## Ta₅Nb₃N₈ (Amm2)
MACE-MPA-0 (machine-learned potential) results
volume per atom: 10.8 A^3/atom

## KV3O8 (P21/m)
r2SCAN results
average K vibrational frequency ωav: 94 cm⁻¹
average V vibrational frequency ωav: 365 cm⁻¹
average O vibrational frequency ωav: 449 cm⁻¹

## Fm-3m LaSe(100) on Fm-3m Mg2Sn(111)
r²SCAN+rVV10 results
remark: this method failed a lab check: work of separation
work of separation: 0.876 J m-2

## Ag₄Zr₂Se₃S₃ (Cm)
vdW-DF-cx results
remark: doubtful: it includes the strain energy of another functional's geometry
E_form: -0.76 eV/atom

## Ge₇Si₂₅ (P1), Al substitutional on Ge, Wyckoff position 1a at (1.0, 0.99, 0.25), chemical potentials most favourable to the defect
r²SCAN with HSE06 band edges results
formation energy with the Fermi level at midgap: 0.51 eV

## RbAsCl₆ (F4̄3m)
HSE06 results
calculated direct gap Eg^dir: 1.85 eV
calculated fundamental gap including spin–orbit effects: 1.83 eV

## antiperovskite Mg₃BiN, Te substitutional on Bi, under the most favorable growth conditions for the defect
r²SCAN with HSE06 band edges results
formation energy (charge +1, Fermi level at VBM): -0.57 eV
formation energy (charge 0, Fermi level at VBM): 0.69 eV

## La₃Cu₂Ag₄ (C2/m)
r2SCAN results
dNN(Cu–Ag): 2.62 Å
dNN(La–Ag): 3.21 Å
dNN(La–Cu): 3.22 Å

## Ca₃ZrPd₄ (P4/mmm)
r2SCAN results
Drude plasma frequency: 3.92 eV
root mean square (RMS) electron velocity on the Fermi surface: 5.30 ×10⁵ m/s
figure of merit ρ0λ: 18.2 ×10⁻¹⁶ Ω m²
smallest principal plasma frequency: 2.61 eV
maximum plasma frequency: 4.43 eV
resistivity–mean free path product along the best axis: 14.8 ×10⁻¹⁶ Ω m²

## Nb₃NiAl₃Ge₂ (P6̄2m)
r2SCAN results
magnitude of e²qQ/h at the Ni site: 1.53 MHz
position of the highest-frequency peak in the nickel NQR spectrum: 0.767 MHz
electric field gradient Vzz at Al: -1.42 ×10²¹ V/m²
η of the EFG at Al: 0.30
magnitude of e²qQ/h at the Al site: 5.03 MHz
position of the highest-frequency peak in the aluminum NQR spectrum: 1.48 MHz

## Cu3Pd3In2SnSb (Pm)
r2SCAN results
min. Sb–1NN distance: 2.471 Å
longest Sb–X distance (X = first-shell neighbor): 2.952 Å

## TaRh2Cu (Fm-3m)
r2SCAN results
incompressibility: 248 GPa

## Sn3Te2S (C2/c)
r²SCAN+rVV10 results
opaque-surface solar absorptance α_sol: 37 %
visible transmittance T_vis at a film thickness of 10 nm: 9 %
hyperbolic bandwidth: 0.00 eV
mean imaginary part of the interband dielectric function from 800 to 2500 nm: 28

## Ta₆CP₅ (Amm2)
r2SCAN results
crystallographic density Dx: 10.30 g/cm³
mean NN distance: 2.296 Å
a: 6.400 Å
unit cell dimension b: 10.39 Å
unit-cell parameter c: 6.074 Å
avg. NN distance at the P site (5 neighbors): 2.482 Å

## Ir4Pt4Cu5Ni (P1)
r2SCAN results
volume per atom: 13.5 A^3/atom

## rocksalt LaSe
PBEsol results
electronic density of states near the Fermi level (within about 0.4 eV): 0.537 states/eV per atom
isotropic shear modulus μ (Hill approximation): 35.39 GPa
polycrystalline Young's modulus (Hill): 92.23 GPa
elastic constant C11: 195.8 GPa
elastic constant C12: 19.35 GPa
elastic constant C44: 17.10 GPa

## Sc₂SbSe (R3̄m), (112̄0)-plane biaxial strain: -2.4%
r2SCAN results
lattice strain perpendicular to the (112̄0) planes: 1.796 %

## 6R-CaSi2 (R-3m), electrons
HSE06+SOC results
Seebeck coefficient S at T = 900 K and doping concentration 1e+18 cm⁻³: -28 μV K⁻¹
Seebeck coefficient S at T = 900 K and doping concentration 1e+19 cm⁻³: -28 μV K⁻¹
Seebeck coefficient S at T = 900 K and doping concentration 1e+20 cm⁻³: -28 μV K⁻¹
Seebeck coefficient S at T = 900 K and doping concentration 1e+21 cm⁻³: -24 μV K⁻¹

## Ba2WS5 (I4mm), electrons
r²SCAN+SOC results
remark: The undoped crystal's own electrons and holes change the coefficient by 10 μV/K or more up to 10¹⁸ per cm³ at 600 K and up to 10¹⁹ at 900 K, and the second set's often at heavier doping and lower temperature too. Those values hang on the gap, and on giving electrons and holes the same relaxation time. r2SCAN usually makes a gap too narrow. HSE06 gives these bands a gap of 1.20 eV
maximum PF/τ at 300 K: 4.7 ×10¹⁰ W/(m K² s)
maximum PF/τ at 600 K: 12 ×10¹⁰ W/(m K² s)
maximum PF/τ at 900 K: 20 ×10¹⁰ W/(m K² s)

## half-Heusler LuPtSb, temperature: 300 K
r2SCAN results
size of cubic forces relative to harmonic forces in per cent for classical thermal motion: 16
four-phonon percentage of the total scattering rate of heat-carrying phonons: 8
percentage contribution of tunneling to thermal conductivity: 1

## Y₂OBr₂, neutral O vacancy in a sheet, supercell of 20 atoms
PBEsol results
calculated ε(lowest unoccupied) − ε(highest occupied): 0.000 eV

## Hf₂TaFe₃ (P4/mmm)
r2SCAN results
average Bader volume of Hf: 13.9 Å^3
average Bader volume of Ta: 14.9 Å^3
average Bader volume of Fe: 15.9 Å^3

## Sc₅AgZn₄ (P4/mmm)
r2SCAN results
g(EF): 0.74 per eV per atom

## Ta₄Ir₅Al (Pmmm)
r2SCAN results
elastic modulus c44: 129 GPa
elastic modulus c55: 61.6 GPa
elastic modulus c66: 130 GPa

## Cs4IrH6 (R-3c)
r²SCAN+rVV10 results
electric field gradient Vzz at H: 1.12 ×10²¹ V/m²
η of the EFG at H: 0.00
magnitude of e²qQ/h at the H site: 0.078 MHz
position of the highest-frequency peak in the hydrogen NQR spectrum: 0.058 MHz

## La₂Pd₃Ga₉ (C2/c)
r2SCAN results
Drude plasma frequency: 2.84 eV
root mean square (RMS) electron velocity on the Fermi surface: 3.88 ×10⁵ m/s
figure of merit ρ0λ: 25.5 ×10⁻¹⁶ Ω m²
smallest principal plasma frequency: 2.68 eV
maximum plasma frequency: 3.03 eV
resistivity–mean free path product along the best axis: 23.2 ×10⁻¹⁶ Ω m²

## rhombohedral BiI3 (R-3)
rVV10 results
a: 7.622 Å
unit-cell parameter c: 20.669 Å
experimental value: a = 7.498 Å (BiI3 type)

## Ti₁₈O₁₇N₁₃(031) slab (Amm2), slab: large
r2SCAN results
energy of fluorine adsorption with the regularized-restored SCAN (r²SCAN) functional: 0.39 eV

## LaCuAl (Pnma)
r2SCAN results
average Bader volume of La: 23.2 Å^3
average Bader volume of Cu: 22.4 Å^3
average Bader volume of Al: 17.4 Å^3

## Na₆CoSe₄ (P6₃mc), temperature: 300 K
r2SCAN results
frequency at 50% cumulative lattice thermal conductivity: 32 cm⁻¹
frequency at 90% cumulative lattice thermal conductivity: 88 cm⁻¹

## FeSc3O6 (R3)
r²SCAN+U results
E_form: -3.34 eV/atom

## Ba2SrSnSe4 (P2/m)
r²SCAN+rVV10 results
energy offset between the first and second valence bands: 0.86 eV